{"compound": "HfTiP", "space_group": "Pnma", "method": "r²SCAN", "computed band gap with spin-orbit coupling [eV]": 0.00}
{"compound": "P6/mmm LaCu₂(101̄0) on top of Pnma La₂TiO₅(001)", "method": "r2SCAN+rVV10", "shortest distance across [Å]": 2.32, "interface dipole [eV]": 1.19}
{"compound": "Ga3Al3P2As4", "space_group": "P3m1", "method": "r²SCAN", "mean electron effective mass [m_e]": 0.18}
{"compound": "SrSeO₃", "space_group": "P2₁/m", "system": "lithium on the strontium site", "method": "r2SCAN with HSE06 band edges", "remark": "further charges may be stable", "transition level above valence band (0/-1) [eV]": 1.28, "transition level below conduction band (0/-1) [eV]": 3.87}
{"compound": "Li2Fe3(P2O7)2", "space_group": "P21/c", "method": "r2SCAN+U", "energy above hull [meV/atom]": 0.0, "density [g/cm³]": 3.41}
{"compound": "SmCuCd", "space_group": "P6̄2m", "method": "r²SCAN", "unscreened plasma energy of free electrons [eV]": 3.96, "least unscreened plasma energy over polarisations [eV]": 3.39, "lowest plasmon [eV]": 11.95, "sunlight absorbed by an opaque piece [%]": 39, "daylight through a 10 nm film [%]": 25, "width of hyperbolic range [eV]": 0.00}
{"compound": "RbK2(CO3)2", "space_group": "R-3m", "method": "r²SCAN", "quadrupole coupling size (O) [MHz]": 5.77, "highest NQR line (O) [MHz]": 1.71}
{"compound": "CaZnAsCl", "system": "selenium on the chlorine site in a sheet, 1 of 8 replaced", "method": "r²SCAN", "remark": "doubtful", "work function [eV]": 5.17}
{"compound": "K₂Ac₂RhO₇", "space_group": "R3̄c", "method": "r²SCAN", "electrons per atom (filled shells, K 3p)": 5.9, "band centre from the valence band top (filled shells, K 3p) [eV]": -12.45, "electrons per atom (filled shells, Rh 4d)": 6.4, "band centre from the valence band top (filled shells, Rh 4d) [eV]": -4.92, "electrons per atom (filled shells, Ac 6d)": 1.1, "band centre from the valence band top (filled shells, Ac 6d) [eV]": -2.26}
{"compound": "Mg2In2S5", "space_group": "P-3m1", "method": "r2SCAN+rVV10 shifted to the HSE06 gap", "refractive index at long wavelengths": 2.33, "electronic permittivity": 5.41, "refractive index at 589 nm": 2.47, "birefringence at long wavelengths": 0.168, "birefringence at 589 nm": 0.219, "onset of direct absorption at 1 per μm [eV]": 2.49}
{"compound": "Ni₄O₃ (110)", "space_group": "P2/m", "system": "slab: large", "method": "r²SCAN", "adsorption energy of SH by r2SCAN [eV]": -1.51}
{"compound": "HfIrAl₂", "space_group": "Cmcm", "method": "r²SCAN", "field gradient's asymmetry (Hf)": 0.78, "field gradient Vzz (Al) [×10²¹ V/m²]": 1.73, "field gradient's asymmetry (Al)": 0.20}
{"compound": "NaScGe₂Cl₈", "space_group": "P1̄", "method": "r2SCAN with spin–orbit coupling", "valence spin splitting [meV]": 0.00, "valence spin splitting coefficient α [eV Å]": 0.00, "conduction spin splitting [meV]": 0.00, "conduction spin splitting coefficient α [eV Å]": 0.00}
{"compound": "BaPd₃Cu₂", "space_group": "P6/mmm", "method": "r²SCAN", "mean interband ε2 from 800 to 2500 nm": 18}
{"compound": "LaSc2Pd", "space_group": "P4/mmm", "method": "r²SCAN", "interband ε2 (3 eV)": 8.2, "interband ε2 (5 eV)": 9.2}
{"compound": "orthorhombic Ru₂Si₃", "method": "BLYP", "formation energy [eV/atom]": -0.39}
{"compound": "BaYAuS3", "space_group": "Cmcm", "method": "r²SCAN", "bulk modulus [GPa]": 55}
{"compound": "anatase TiO₂", "system": "silver interstitial", "method": "DD-RSH-CAM", "remark": "further charges may be stable", "emission width at 300 K (hole capture at charge +1) [eV]": 0.69}
{"compound": "WMoTeSe3", "space_group": "P-6m2", "method": "r2SCAN+rVV10", "electrons per atom (filled shells, W 5d)": 5.0, "band centre from the valence band top (filled shells, W 5d) [eV]": -3.41, "electrons per atom (filled shells, Mo 4d)": 5.4, "band centre from the valence band top (filled shells, Mo 4d) [eV]": -2.83, "electrons per atom (filled shells, Te 5s)": 1.8, "band centre from the valence band top (filled shells, Te 5s) [eV]": -11.38}
{"compound": "MgAuO₂", "space_group": "Cmmm", "method": "HSE06 with spin–orbit coupling", "undoped conductivity over relaxation time (300 K) [×10¹⁸ per Ω m s]": 0.0045, "undoped conductivity over relaxation time (600 K) [×10¹⁸ per Ω m s]": 0.41, "undoped conductivity over relaxation time (900 K) [×10¹⁸ per Ω m s]": 2.1}
{"compound": "RbPaS₃", "space_group": "Pm3̄m", "system": "interstitial protactinium, at the defect's most favorable μ limit", "method": "r2SCAN+rVV10 with HSE06 band edges", "remark": "further charges may be stable", "formation energy with Fermi level at valence band top (charge +5) [eV]": -1.90, "formation energy with Fermi level at valence band top (charge +4) [eV]": -1.89, "formation energy with Fermi level at valence band top (charge +3) [eV]": -0.95, "formation energy with Fermi level at valence band top (charge +2) [eV]": 0.23, "formation energy with Fermi level at valence band top (charge +1) [eV]": 1.99, "formation energy with Fermi level at valence band top (charge 0) [eV]": 3.61}
{"compound": "SrCu₄As₂ (101̄1)", "space_group": "R3̄m", "method": "r²SCAN", "work function [eV]": 3.78}
{"compound": "D022 TiAl3", "space_group": "I4/mmm", "method": "MACE-MPA-0 (machine-learned potential)", "volume [Å³/atom]": 15.6}
{"compound": "TlSrMnCl₅", "space_group": "C2/c", "method": "r2SCAN+U+rVV10 shifted to the HSE06 gap", "refractive index at 589 nm (at 9° from c)": 1.74, "refractive index at 589 nm (nearly perpendicular to the bc plane)": 1.76, "refractive index at 589 nm (along b)": 1.78}